Calculations on orthorhombic silver sesquioxide (Fdd2) ((100) biaxial strain, ε = -1%) with HSE yield a distance from Ag to its farthest first-shell neighbor of 2.041 Å and an out-of-plane strain ε_⊥ for the (100) orientation of 0.621 %.